First-principles data

MACE-MPA-0 (machine-learned potential) predicts that yttrium indium oxide in Pna2_1, #33 has a Hill-averaged shear modulus GH of 56.16 GPa, a VRH Young's modulus of 148.4 GPa, a Poisson's ratio νH in the Hill approximation of 0.321, a polycrystalline longitudinal elastic wave velocity vl of 5.873 km s⁻¹, a polycrystalline shear wave velocity of 3.013 km s⁻¹ and a θD^el of 421.8 K.